First-principles data

| compound | space group | functional | average vacancy-set energy [eV] |
|---|---|---|---|
| Fe5Ni2ZnSb16 | P2/m, monoclinic | r²SCAN | 1.11 |
| Y2Cu3 | Cmcm | r²SCAN | 1.31 |
| LaGaAl | I41md, tetragonal | r²SCAN | 2.09 |
| ZrGe | Pnma | r²SCAN | 2.00 |